Simulation summary

TaCo4Au in F-43m by WC (remark: doubtful) → total spin moment 2.73 μB per formula unit
CuSO4 in C2/c by PBEsol+SOC (remark: other calculations of this phase find no net moment) → net moment per formula unit 1.00 μB
Sr3PtCrO6 in C2/c by r²SCAN → total magnetic moment 0.00 μB per formula unit
cubic MnZrF6 in Fm-3m by r²SCAN (remark: other calculations of this phase find no net moment) → magnetic moment 5.00 μB/formula unit
ScGeSe3 in R-3 by HSE06+D3 → total magnetic moment 0.00 μB per formula unit
Fe2SbAs3 in P2_1 by r2SCAN+rVV10 → magnetic moment 0.00 μB/formula unit
Li3Al2 in R-3m by r2SCAN+rVV10 → total spin moment per formula unit 0.00 μB
Yb2RhRuO6 in C2/m by r²SCAN → magnetic moment per formula unit 3.0 μB
LuFe2CrO6 in R3 by r2SCAN+U → total spin moment 3.0 μB per formula unit
Heusler TiCo2Al in Fm-3m by LDA → net moment 0.78 μB per formula unit
BaFe2HfO6 in R3 by GGA-PBEsol → magnetic moment per formula unit 0.00 μB
Nb2V5Cu3 in P3m1 by r²SCAN → net moment 0.25 μB/formula unit
TiReAl in I4mm by GGA-PBEsol → net moment per formula unit 0.00 μB
Th3P4-type Nd3Te4 by revTPSS (remark: 4f moments left out) → net magnetic moment 0.00 μB per formula unit
Mo2MnS2Se4 in P3m1 by rVV10 (remark: not the ground state; doubtful: two programs disagree under rVV10) → net magnetic moment per formula unit 1.35 μB
TiAg3 in I4/mmm by GGA-PBEsol → magnetic moment 0.46 μB per formula unit
Sr2LaV2O7 in P4bm by r²SCAN → total magnetic moment per formula unit 0.1 μB
Sn3Te4 in R-3m by GGA-PBEsol → magnetic moment 0.00 μB per formula unit
AgGaS2 in P4_2/mbc by r²SCAN → net magnetic moment per formula unit 0.00 μB
WNb2VO8 in Pmmm by GGA-PBE (remark: another spin order may be lower) → magnetic moment per formula unit 2.31 μB
Sc3O4 in Cmcm by r²SCAN → net moment 0.00 μB per formula unit
V5Cr in Cmmm by r²SCAN → magnetic moment 1.21 μB/formula unit
MnS in Fm-3m by HSE (remark: other calculations of this phase find no net moment) → magnetic moment 4.75 μB/formula unit
ZnAl3TiN5 in R3m by HSE → magnetic moment 0.00 μB/formula unit
LaAcF6 in P-6m2 by r²SCAN → total spin moment 0.00 μB per formula unit
Mn2CoPd in P4/mmm by r²SCAN → magnetic moment 9.29 μB/formula unit
1T-CrSe2 by LDA → magnetic moment 2.22 μB/formula unit
MoGeSi in I4mm by r²SCAN → net magnetic moment 0.00 μB/formula unit
Cr3Co2SiN in Fd-3m by r²SCAN (remark: the magnetic order is undecided) → magnetic moment per formula unit 0.00 μB
CrRh2Pd in R-3m by r²SCAN → net moment per formula unit 0.00 μB
LaCuAs2 in P4/nmm by r²SCAN → magnetic moment 0.00 μB/formula unit
Ni4Pt4Cu in I4/mmm by GGA-PBEsol → net moment 3.69 μB/formula unit